DFT results

Cs$_{2}$NaTiF$_{6}$ (space group Fm-3m)
functional: DFT (r2SCAN)
magnetic moment per formula unit: 1.0 μB

Sr₂CdWO₆ (space group P2₁/c)
functional: hybrid DFT (HSE06)
magnetic moment per formula unit: 0.00 μB

In$_{8}$Ga$_{7}$Al$_{16}$RuO$_{48}$ (space group C2)
functional: DFT (r2SCAN)
remark: the magnetic order is undecided
magnetic moment per formula unit: 1.00 μB

Na$_{2}$CdGeS$_{4}$ (space group Pmn2$_{1}$)
functional: r2SCAN+rVV10
magnetic moment per formula unit: 0.00 μB

UCoAl (space group P-62m)
functional: DFT (r2SCAN)
magnetic moment per formula unit: 1.60 μB

HoZnIn$_{5}$ (space group P4/mmm)
functional: r2SCAN+rVV10
remark: 4f moments left out
magnetic moment per formula unit: 0.00 μB

CuMg$_{2}$O$_{3}$ (space group C2/m)
functional: DFT (r2SCAN)
magnetic moment per formula unit: 0.00 μB

TiVO4 (space group Pmc21)
functional: DFT (r2SCAN)
remark: other calculations of this phase find no net moment
magnetic moment per formula unit: 1.00 μB

rock-salt MnO
functional: DFT (r2SCAN)
magnetic moment per formula unit: 0.00 μB

EuAu$_{4}$Sn$_{2}$ (space group I4/mcm)
functional: PBE+U
remark: another spin order may be lower
magnetic moment per formula unit: 7.08 μB

MnPd5Zn2 (space group I4/mmm)
functional: DFT (r2SCAN)
magnetic moment per formula unit: 0.00 μB

Cr$_{2}$RhVS$_{6}$ (space group R-3)
functional: r2SCAN+rVV10
magnetic moment per formula unit: 0.00 μB

Fe$_{2}$CoNi (space group P4/mmm)
functional: WC
magnetic moment per formula unit: 7.93 μB

AgHgNiCl$_{6}$ (space group Pc)
functional: r2SCAN+rVV10
magnetic moment per formula unit: 1.00 μB

ZrV(BO$_{3}$)$_{2}$ (space group R-3)
functional: DFT (r2SCAN)
magnetic moment per formula unit: 0.00 μB

Zr3MoN4 (space group Pm-3m)
functional: DFT (r2SCAN)
magnetic moment per formula unit: 1.69 μB